According to r²SCAN+rVV10, a random alloy of Bi2Ge0.75Mn0.25Te4 (R-3m) has an alloy mixing energy E_mix of -1.3 meV/atom, a solid-solution interaction parameter W of -0.049 eV per shared site and a crystal density of 7.32 g/cm³.

According to r²SCAN+U, a random solid solution of Ni2.167Co0.833V2O8 (Cmce) has an alloy mixing energy E_mix of 0.5 meV/atom, a solid-solution interaction parameter W of 0.012 eV per shared site, a crystal density of 4.81 g/cm³ and a relative volume deviation from Vegard's law of 0.0 %.